Ta$_9$NbO$_{25}$ (I$\bar{4}$, #82); r2SCAN; isochoric heat capacity C$_V$ at T = 50 K: 108 J/(mol K); isochoric heat capacity C$_V$ at T = 100 K: 290 J/(mol K); isochoric heat capacity C$_V$ at T = 200 K: 532 J/(mol K); isochoric heat capacity C$_V$ at T = 298 K: 658 J/(mol K); isochoric heat capacity C$_V$ at T = 600 K: 798 J/(mol K); isochoric heat capacity C$_V$ at T = 1000 K: 844 J/(mol K)
Cu$_2$ZnSnSe$_3$S (Cm, #8); r2SCAN; isochoric heat capacity C$_V$ at T = 50 K: 69.6 J/(mol K); isochoric heat capacity C$_V$ at T = 100 K: 132.8 J/(mol K); isochoric heat capacity C$_V$ at T = 200 K: 176.8 J/(mol K); isochoric heat capacity C$_V$ at T = 298 K: 188.8 J/(mol K); isochoric heat capacity C$_V$ at T = 600 K: 196.8 J/(mol K); isochoric heat capacity C$_V$ at T = 1000 K: 198.4 J/(mol K)
SrP8N14 (Cmcm); r2SCAN; isochoric heat capacity C$_V$ at T = 50 K: 28 J/(mol K); isochoric heat capacity C$_V$ at T = 100 K: 87 J/(mol K); isochoric heat capacity C$_V$ at T = 200 K: 214 J/(mol K); isochoric heat capacity C$_V$ at T = 298 K: 310 J/(mol K); isochoric heat capacity C$_V$ at T = 600 K: 465 J/(mol K); isochoric heat capacity C$_V$ at T = 1000 K: 529 J/(mol K)
CuNi$_2$(PO$_4$)$_2$ (P2$_1$/c, #14); r2SCAN+U; isochoric heat capacity C$_V$ at T = 50 K: 26 J/(mol K); isochoric heat capacity C$_V$ at T = 100 K: 83 J/(mol K); isochoric heat capacity C$_V$ at T = 200 K: 166 J/(mol K); isochoric heat capacity C$_V$ at T = 298 K: 216 J/(mol K); isochoric heat capacity C$_V$ at T = 600 K: 283 J/(mol K); isochoric heat capacity C$_V$ at T = 1000 K: 308 J/(mol K)
Li$_3$CuO$_3$ (P4$_2$/mnm, #136); r2SCAN; isochoric heat capacity C$_V$ at T = 50 K: 11.2 J/(mol K); isochoric heat capacity C$_V$ at T = 100 K: 37.1 J/(mol K); isochoric heat capacity C$_V$ at T = 200 K: 91.0 J/(mol K); isochoric heat capacity C$_V$ at T = 298 K: 124.6 J/(mol K); isochoric heat capacity C$_V$ at T = 600 K: 158.9 J/(mol K); isochoric heat capacity C$_V$ at T = 1000 K: 168.7 J/(mol K)
CaSeO$_3$ (P2$_1$/c, #14); r2SCAN; isochoric heat capacity C$_V$ at T = 50 K: 17.5 J/(mol K); isochoric heat capacity C$_V$ at T = 100 K: 47.0 J/(mol K); isochoric heat capacity C$_V$ at T = 200 K: 80.5 J/(mol K); isochoric heat capacity C$_V$ at T = 298 K: 97.0 J/(mol K); isochoric heat capacity C$_V$ at T = 600 K: 115.5 J/(mol K); isochoric heat capacity C$_V$ at T = 1000 K: 121.0 J/(mol K)
Ti$_2$ZnN MAX phase; r2SCAN; isochoric heat capacity C$_V$ at T = 50 K: 14.4 J/(mol K); isochoric heat capacity C$_V$ at T = 100 K: 38.0 J/(mol K); isochoric heat capacity C$_V$ at T = 200 K: 67.6 J/(mol K); isochoric heat capacity C$_V$ at T = 298 K: 81.2 J/(mol K); isochoric heat capacity C$_V$ at T = 600 K: 94.0 J/(mol K); isochoric heat capacity C$_V$ at T = 1000 K: 97.6 J/(mol K)
AlB12C2 (Cm); r2SCAN; isochoric heat capacity C$_V$ at T = 50 K: 3 J/(mol K); isochoric heat capacity C$_V$ at T = 100 K: 20 J/(mol K); isochoric heat capacity C$_V$ at T = 200 K: 92 J/(mol K); isochoric heat capacity C$_V$ at T = 298 K: 168 J/(mol K); isochoric heat capacity C$_V$ at T = 600 K: 294 J/(mol K); isochoric heat capacity C$_V$ at T = 1000 K: 342 J/(mol K)
PtP$_2$S$_6$ (R3, #146); r2SCAN+rVV10; isochoric heat capacity C$_V$ at T = 50 K: 37.8 J/(mol K); isochoric heat capacity C$_V$ at T = 100 K: 94.5 J/(mol K); isochoric heat capacity C$_V$ at T = 200 K: 158.4 J/(mol K); isochoric heat capacity C$_V$ at T = 298 K: 187.2 J/(mol K); isochoric heat capacity C$_V$ at T = 600 K: 213.3 J/(mol K); isochoric heat capacity C$_V$ at T = 1000 K: 220.5 J/(mol K)
Mg$_{30}$ZnFeO$_{32}$ (P4/mmm, #123); r2SCAN+U; isochoric heat capacity C$_V$ at T = 50 K: 32 J/(mol K); isochoric heat capacity C$_V$ at T = 100 K: 275 J/(mol K); isochoric heat capacity C$_V$ at T = 200 K: 870 J/(mol K); isochoric heat capacity C$_V$ at T = 298 K: 1184 J/(mol K); isochoric heat capacity C$_V$ at T = 600 K: 1472 J/(mol K); isochoric heat capacity C$_V$ at T = 1000 K: 1549 J/(mol K)
Sr2CdAs2 (Cmc21); r2SCAN+rVV10; isochoric heat capacity C$_V$ at T = 50 K: 54.0 J/(mol K); isochoric heat capacity C$_V$ at T = 100 K: 96.0 J/(mol K); isochoric heat capacity C$_V$ at T = 200 K: 116.5 J/(mol K); isochoric heat capacity C$_V$ at T = 298 K: 121.0 J/(mol K); isochoric heat capacity C$_V$ at T = 600 K: 123.5 J/(mol K); isochoric heat capacity C$_V$ at T = 1000 K: 124.5 J/(mol K)
CaSn$_2$F$_6$ (C2/c, #15); r2SCAN; isochoric heat capacity C$_V$ at T = 50 K: 51.3 J/(mol K); isochoric heat capacity C$_V$ at T = 100 K: 112.5 J/(mol K); isochoric heat capacity C$_V$ at T = 200 K: 177.3 J/(mol K); isochoric heat capacity C$_V$ at T = 298 K: 200.7 J/(mol K); isochoric heat capacity C$_V$ at T = 600 K: 217.8 J/(mol K); isochoric heat capacity C$_V$ at T = 1000 K: 222.3 J/(mol K)
Sc$_2$In (P6$_3$/mmc, #194); r2SCAN; isochoric heat capacity C$_V$ at T = 50 K: 25.5 J/(mol K); isochoric heat capacity C$_V$ at T = 100 K: 52.2 J/(mol K); isochoric heat capacity C$_V$ at T = 200 K: 67.5 J/(mol K); isochoric heat capacity C$_V$ at T = 298 K: 71.4 J/(mol K); isochoric heat capacity C$_V$ at T = 600 K: 74.1 J/(mol K); isochoric heat capacity C$_V$ at T = 1000 K: 74.4 J/(mol K)
Ba(OH)2·H2O (Pmc21); r2SCAN+rVV10; isochoric heat capacity C$_V$ at T = 50 K: 24.8 J/(mol K); isochoric heat capacity C$_V$ at T = 100 K: 57.6 J/(mol K); isochoric heat capacity C$_V$ at T = 200 K: 93.6 J/(mol K); isochoric heat capacity C$_V$ at T = 298 K: 114.4 J/(mol K); isochoric heat capacity C$_V$ at T = 600 K: 144.8 J/(mol K); isochoric heat capacity C$_V$ at T = 1000 K: 163.2 J/(mol K)
YZrO3 (C2); r2SCAN; isochoric heat capacity C$_V$ at T = 50 K: 12.5 J/(mol K); isochoric heat capacity C$_V$ at T = 100 K: 39.5 J/(mol K); isochoric heat capacity C$_V$ at T = 200 K: 80.5 J/(mol K); isochoric heat capacity C$_V$ at T = 298 K: 100.0 J/(mol K); isochoric heat capacity C$_V$ at T = 600 K: 117.5 J/(mol K); isochoric heat capacity C$_V$ at T = 1000 K: 122.0 J/(mol K)
B3 BeTe; r2SCAN; isochoric heat capacity C$_V$ at T = 50 K: 12.2 J/(mol K); isochoric heat capacity C$_V$ at T = 100 K: 22.0 J/(mol K); isochoric heat capacity C$_V$ at T = 200 K: 34.8 J/(mol K); isochoric heat capacity C$_V$ at T = 298 K: 41.4 J/(mol K); isochoric heat capacity C$_V$ at T = 600 K: 47.4 J/(mol K); isochoric heat capacity C$_V$ at T = 1000 K: 49.0 J/(mol K)
KSmS$_2$ (R$\bar{3}$m, #166); r2SCAN+rVV10; isochoric heat capacity C$_V$ at T = 50 K: 27.6 J/(mol K); isochoric heat capacity C$_V$ at T = 100 K: 62.4 J/(mol K); isochoric heat capacity C$_V$ at T = 200 K: 87.2 J/(mol K); isochoric heat capacity C$_V$ at T = 298 K: 93.6 J/(mol K); isochoric heat capacity C$_V$ at T = 600 K: 98.4 J/(mol K); isochoric heat capacity C$_V$ at T = 1000 K: 99.2 J/(mol K)
AgMn$_2$InTe$_4$ (I$\bar{4}$2m, #121); r2SCAN+rVV10; isochoric heat capacity C$_V$ at T = 50 K: 96.0 J/(mol K); isochoric heat capacity C$_V$ at T = 100 K: 154.4 J/(mol K); isochoric heat capacity C$_V$ at T = 200 K: 185.6 J/(mol K); isochoric heat capacity C$_V$ at T = 298 K: 192.8 J/(mol K); isochoric heat capacity C$_V$ at T = 600 K: 197.6 J/(mol K); isochoric heat capacity C$_V$ at T = 1000 K: 199.2 J/(mol K)
Hf$_2$TiO$_6$ (P4$_2$/mnm, #136); r2SCAN; isochoric heat capacity C$_V$ at T = 50 K: 26.1 J/(mol K); isochoric heat capacity C$_V$ at T = 100 K: 68.4 J/(mol K); isochoric heat capacity C$_V$ at T = 200 K: 135.9 J/(mol K); isochoric heat capacity C$_V$ at T = 298 K: 171.9 J/(mol K); isochoric heat capacity C$_V$ at T = 600 K: 207.9 J/(mol K); isochoric heat capacity C$_V$ at T = 1000 K: 217.8 J/(mol K)
BaPdWO$_6$ (P312, #149); r2SCAN; isochoric heat capacity C$_V$ at T = 50 K: 38.7 J/(mol K); isochoric heat capacity C$_V$ at T = 100 K: 78.3 J/(mol K); isochoric heat capacity C$_V$ at T = 200 K: 135.9 J/(mol K); isochoric heat capacity C$_V$ at T = 298 K: 171.0 J/(mol K); isochoric heat capacity C$_V$ at T = 600 K: 207.9 J/(mol K); isochoric heat capacity C$_V$ at T = 1000 K: 217.8 J/(mol K)
Ba$_3$Ag$_2$S$_4$ (C2/m, #12); r2SCAN+rVV10; isochoric heat capacity C$_V$ at T = 50 K: 96.3 J/(mol K); isochoric heat capacity C$_V$ at T = 100 K: 163.8 J/(mol K); isochoric heat capacity C$_V$ at T = 200 K: 205.2 J/(mol K); isochoric heat capacity C$_V$ at T = 298 K: 215.1 J/(mol K); isochoric heat capacity C$_V$ at T = 600 K: 222.3 J/(mol K); isochoric heat capacity C$_V$ at T = 1000 K: 223.2 J/(mol K)
ZnSc$_2$GeO$_6$ (R3, #146); r2SCAN; isochoric heat capacity C$_V$ at T = 50 K: 21 J/(mol K); isochoric heat capacity C$_V$ at T = 100 K: 66 J/(mol K); isochoric heat capacity C$_V$ at T = 200 K: 145 J/(mol K); isochoric heat capacity C$_V$ at T = 298 K: 188 J/(mol K); isochoric heat capacity C$_V$ at T = 600 K: 231 J/(mol K); isochoric heat capacity C$_V$ at T = 1000 K: 242 J/(mol K)
Li$_6$TeO$_6$ (R$\bar{3}$, #148); r2SCAN; isochoric heat capacity C$_V$ at T = 50 K: 17 J/(mol K); isochoric heat capacity C$_V$ at T = 100 K: 66 J/(mol K); isochoric heat capacity C$_V$ at T = 200 K: 170 J/(mol K); isochoric heat capacity C$_V$ at T = 298 K: 233 J/(mol K); isochoric heat capacity C$_V$ at T = 600 K: 296 J/(mol K); isochoric heat capacity C$_V$ at T = 1000 K: 313 J/(mol K)
CsLiHgS$_2$ (Cmme, #67); r2SCAN+rVV10; isochoric heat capacity C$_V$ at T = 50 K: 53.0 J/(mol K); isochoric heat capacity C$_V$ at T = 100 K: 79.5 J/(mol K); isochoric heat capacity C$_V$ at T = 200 K: 106.0 J/(mol K); isochoric heat capacity C$_V$ at T = 298 K: 115.0 J/(mol K); isochoric heat capacity C$_V$ at T = 600 K: 122.0 J/(mol K); isochoric heat capacity C$_V$ at T = 1000 K: 124.0 J/(mol K)